Sn2Pb3S2Te3 [Cm] was studied in DFT-PBEsol, where its formation energy from the elements equals -0.39 eV atom⁻¹.

Within EAM (force field), orthorhombic Co1 Fe1 Ni1 [Pnma, No. 62] is found to have a lowest optical phonon frequency at Γ (imaginary shown as negative) of 102.1 cm⁻¹.

A Si antisite on the Mg site (SiMg) in monoclinic As1 Mg1 P1 Si1 [Cc, No. 9] was studied in r2SCAN with HSE06 band edges, where its E_ZPL (hole capture, initial charge +1) equals 1.22 eV, its relaxation energy for hole capture in charge state +1 equals 0.37 eV, its average vibrational quantum for hole capture by a center of charge +1 equals 31 meV, its Huang–Rhys factor S (lower bound, hole capture, q = +1) equals 11.9, its classical barrier for nonradiative hole capture in charge state +1 equals 0.49 eV and its peak photon energy emitted if hole capture by the +1 charge state is radiative equals 0.85 eV.

F on O's site in C16H10Cl4O6Zn [P-1] (site 2i at 0.03 0.97 0.68) was studied in r2SCAN+rVV10 with HSE06 band edges (remark: further charges may be stable), where its (+/−) charge transition level above the VBM equals 1.56 eV and its (+/−) charge transition level below the CBM equals 2.72 eV.

Within PBEsol with spin–orbit coupling, tetragonal Ge3 Ir1 Sr1 [I4mm, No. 107] is found to have a λ of 0.40, a proportion of the total e-ph coupling strength λ carried by the three lowest-lying branches of 33 %, a superconducting T_c of 0.23 K, a superconducting Tc from anisotropic theory of 0.24 K, a McMillan T_c of 0.27 K and an Allen–Dynes T_c of 0.27 K.

triclinic Br5 C1 Pr3 [P1̄, No. 2] was studied in r2SCAN+rVV10 shifted to the HSE06 gap (remark: 4f levels left out), where its computed absorption onset relative to the band gap equals 0.22 eV, its lowest photon energy with direct absorption coefficient α_dir ≥ 10 μm⁻¹ equals 1.73 eV, its α_dir(589 nm) equals 22 per μm and its photovoltaic efficiency limit of a 0.5 μm film from direct optical transitions equals 23.8 %.

Ti2PdCu2 [P4/nmm] was studied in DFT (r2SCAN), where its maximum ρλ over the transport axes equals 143 ×10⁻¹⁶ Ω m².

Within DFT (r2SCAN), β-RbSmMo₂O₈ is found to have an average Bader charge of Rb of 0.91 e, an average Bader charge of Sm of 2.31 e, an average Bader charge of Mo of 2.74 e and an average Bader charge of O of -1.09 e.